| Formula | Space group | Method | Result |
|---|---|---|---|
| ordered Sn0.5Ge0.125Si0.375 | Cm | PBEsol | unit cell volume 434.9 Å³; number of atoms in the cell 16 |
| aluminum carbide (AlC) | R-3m | r2SCAN+rVV10 | unit cell volume (hexagonal axes) 678.6 Å³; number of formula units Z 30 |